Calculated properties

r²SCAN run on Mg3Ag4Ga in R-3m finished: Fermi-level density of states = 0.24 per eV per atom
r²SCAN run on intermetallic Ta3Nb4Mo2 in C2/m finished: Fermi-level density of states = 1.06 per eV per atom
r²SCAN run on intermetallic ZrTi3Bi2 in C2/m finished: Fermi-level density of states = 0.50 per eV per atom
r²SCAN run on Ca4LaIn5 in P4/mmm finished: Fermi-level density of states = 0.49 per eV per atom
r²SCAN run on Ca5Si7 (calcium silicide) in P-62m finished: Fermi-level density of states = 0.25 per eV per atom
r²SCAN run on Y2AlB2 in Cmmm finished: Fermi-level density of states = 0.34 per eV per atom
r²SCAN run on Zr4CuN2 (zirconium copper nitride) in Cmcm finished: Fermi-level density of states = 0.40 per eV per atom
r2SCAN+rVV10 run on intermetallic Ba2Zn2Bi3 in Cmcm finished: Fermi-level density of states = 0.22 per eV per atom
r2SCAN+rVV10 run on intermetallic Ba8RhPt3 in R-3m finished: Fermi-level density of states = 0.46 per eV per atom
r²SCAN run on Mn2Cr13S20 (manganese chromium sulfide) in P-1 finished: Fermi-level density of states = 0.12 per eV per atom
r2SCAN+rVV10 run on intermetallic BaScMgBi2 in I-4m2 finished: Fermi-level density of states = 0.49 per eV per atom
r²SCAN run on ScAgZnGa in F-43m finished: Fermi-level density of states = 0.37 per eV per atom